| Formula | Symmetry | Method | Remark | Pugh's ductility index (B/G) | vl [km/s] | Transverse speed of sound [km/s] | Average speed of sound [km/s] | Debye temperature [K] | Minimum lattice contribution to the thermal conductivity [W/(m K)] |
|---|---|---|---|---|---|---|---|---|---|
| GaLaSi | Pmma | r²SCAN | metallic, and in good metals electrons carry most of the heat | 1.42 | 5.18 | 3.12 | 3.45 | 364 | 0.80 |
| Sn₃ZnBa | I4mm | r²SCAN | metallic, and in good metals electrons carry most of the heat | 2.76 | 3.25 | 1.60 | 1.80 | 175 | 0.38 |
| SnNiTm | Pnma | r²SCAN | metallic, and in good metals electrons carry most of the heat | 2.18 | 4.11 | 2.19 | 2.45 | 271 | 0.65 |
| GaZn₇Ca₂ | P-4m2 | r²SCAN | metallic, and in good metals electrons carry most of the heat | 2.81 | 4.12 | 2.02 | 2.27 | 255 | 0.65 |